Simulation summary

PET-MAD-S 1.6 (machine-learned potential) gives Ta2V3CN4 (space group I4/mmm) a unit cell volume (Z = 2) of 192.3 Å³.
GGA-PBEsol gives cubic BeTi (space group Pm-3m, No. 221) a volume of the conventional unit cell of 24.51 Å³, a number of atoms in the cell of 2 and a volume per atom of 12.25 Å³.
r²SCAN predicts that wurtzite AgI has a unit cell volume (Z = 2) of 143.6 Å³.
GFN1-xTB (tight binding) predicts that trigonal TiPt2S2Se4 (space group P-3m1, No. 164) (remark: doubtful: it relaxed to a cell whose proportions differ from the given one's by over 8%) has a cell volume V (9 atoms) of 162.2 Å³ and a volume per atom of 18.03 Å³.
rev-vdW-DF2 predicts that trigonal Ti3TeSe5 (space group P31m, No. 157) has a unit-cell volume of 207.8 Å³, a number of atoms in the cell of 9 and a volume per atom of 23.09 Å³.
r²SCAN predicts that Zr4AgAl3 (space group I4/mmm) has a volume of the unit cell (16 atoms) of 309.2 Å³.
r²SCAN predicts that Kurrol's salt (NaPO3) (space group P21/c, No. 14) has a volume of the conventional unit cell of 516.8 Å³ and a number of atoms in the cell of 40.
EAM (force field) predicts that tetragonal Pd4NiAu (space group P4/mmm, No. 123) has a volume of the unit cell (6 atoms) of 87.63 Å³.